Simulation summary

Q: What does HSEsol give for AgCuGa2Se4 (space group I-42m)?
A: The calculated bandgap is 0.7 eV.

Q: What does r2SCAN+rVV10 give for the 119Sn Mössbauer spectrum of Sn3Se4 (space group C2/m)?
A: The average isomer shift relative to CaSnO3 or SnO2 is 3.01 mm/s.

Q: What does HSE06 hybrid DFT give for In2NpI4Br2 (space group C2/m)?
A: The calculated bandgap is 1.8 eV.

Q: What does r2SCAN meta-GGA give for Be2Sn2AsP3 (space group C2) (600 K)?
A: The 100 × F_cubic/F_harmonic at classical thermal displacements is 22, the four-phonon share of heat-carrying phonon scattering in per cent is 12 and the Wigner coherence term as a percentage of total κL is 1.

Q: What does r2SCAN meta-GGA give for Nb2AuC (space group R-3m)?
A: The unscreened plasma energy of the conduction electrons is 4.93 eV, the minimum unscreened plasma energy over polarizations is 4.17 eV, the first (lowest) plasmon energy is 17.42 eV, the solar absorptivity of the opaque material is 43 %, the daylight transmittance of a 10 nm film is 25 % and the width of the hyperbolic region is 0.00 eV.

Task: estimate the r2SCAN meta-GGA result for Li2CaHfF8 (space group I-4).
Answer: constant-volume specific heat (Cv, 298 K) 0.639 J g⁻¹ K⁻¹

Task: estimate the DFT (PBEsol) result for Ta2Si (space group P-3m1) ((10-10) plane strained biaxially by -1%).
Answer: lowest zone-center optical phonon frequency (negative if imaginary) 118.2 cm^-1

Task: estimate the r2SCAN with HSE06 band edges result for Li on Sr's site in Sr2GaTaO6 (space group I4/m).
Answer: free-to-bound emission linewidth at 300 K (electron capture in charge state 0) 0.66 eV